First-principles data

r²SCAN gives magnesium metagermanate ilmenite an elastic constant (C11) of 382 GPa, an elastic constant (C12) of 145 GPa, an elastic constant (C13) of 86.5 GPa, an elastic constant (C33) of 314 GPa, an elastic constant (C44) of 91.6 GPa and an elastic constant (C14) of 13.6 GPa.
r²SCAN predicts that orthorhombic KBeP3O9 (P2_12_12_1) has an elastic constant (C11) of 101 GPa, an elastic constant (C12) of 7.6 GPa, an elastic constant (C13) of 5.9 GPa, an elastic constant (C22) of 59.9 GPa, an elastic constant (C23) of 35.8 GPa and an elastic constant (C33) of 65.1 GPa.
r²SCAN gives rhombohedral CoMnCr2Se6 (R3) an elastic constant (C11) of 134 GPa, an elastic constant (C12) of 54.4 GPa, an elastic constant (C13) of 62.8 GPa, an elastic constant (C33) of 113 GPa, an elastic constant (C44) of 40.6 GPa and an elastic constant (C14) of -5.7 GPa.
r2SCAN+rVV10 gives monoclinic Y6SnAs2Se3 (C2/m) an elastic constant (C44) of 78.0 GPa, an elastic constant (C55) of 41.7 GPa, an elastic constant (C66) of 38.5 GPa, an elastic constant (C15) of 19.3 GPa, an elastic constant (C25) of -9.0 GPa and an elastic constant (C35) of -7.3 GPa.
r²SCAN predicts that monoclinic Y5CuS4 (C2/m) has an elastic constant (C44) of 46.2 GPa, an elastic constant (C55) of 54.0 GPa, an elastic constant (C66) of 75.9 GPa, an elastic constant (C15) of -7.8 GPa, an elastic constant (C25) of -19.5 GPa and an elastic constant (C35) of 20.7 GPa.
r²SCAN gives monoclinic SrZrSi2O7 (C2) an elastic constant (C44) of 85.3 GPa, an elastic constant (C55) of 92.3 GPa, an elastic constant (C66) of 52.2 GPa, an elastic constant (C15) of -12.2 GPa, an elastic constant (C25) of 44.7 GPa and an elastic constant (C35) of 20.7 GPa.
r²SCAN gives monoclinic HfTi2Ni3PdAs4 (Pm) an elastic constant (C11) of 208 GPa, an elastic constant (C12) of 107 GPa, an elastic constant (C13) of 96.8 GPa, an elastic constant (C22) of 225 GPa, an elastic constant (C23) of 110 GPa and an elastic constant (C33) of 266 GPa.
r²SCAN gives monoclinic SrCa5O6 (C2/m) an elastic constant (C11) of 213 GPa, an elastic constant (C12) of 60.7 GPa, an elastic constant (C13) of 62.8 GPa, an elastic constant (C22) of 211 GPa, an elastic constant (C23) of 62.5 GPa and an elastic constant (C33) of 210 GPa.
r²SCAN gives orthorhombic Ta3Nb2Al (Cmmm) an elastic constant (C11) of 241 GPa, an elastic constant (C12) of 140 GPa, an elastic constant (C13) of 153 GPa, an elastic constant (C22) of 255 GPa, an elastic constant (C23) of 152 GPa and an elastic constant (C33) of 241 GPa.
r²SCAN predicts that monoclinic AgTi2Se4 (P2/m) has an elastic constant (C44) of 13.4 GPa, an elastic constant (C55) of 17.0 GPa, an elastic constant (C66) of 39.1 GPa, an elastic constant (C15) of 1.2 GPa, an elastic constant (C25) of 0.3 GPa and an elastic constant (C35) of 4.3 GPa.
r²SCAN gives Sc5NbN6 (C2/m) an elastic constant (C44) of 180 GPa, an elastic constant (C55) of 179 GPa, an elastic constant (C66) of 178 GPa, an elastic constant (C15) of -0.5 GPa, an elastic constant (C25) of 1.8 GPa and an elastic constant (C35) of -0.4 GPa.
r2SCAN+rVV10 gives rhombohedral Rb4La3CeSe8 (R-3m) an elastic constant (C11) of 70.8 GPa, an elastic constant (C12) of 20.9 GPa, an elastic constant (C13) of 22.9 GPa, an elastic constant (C33) of 55.4 GPa, an elastic constant (C44) of 22.8 GPa and an elastic constant (C14) of -9.1 GPa.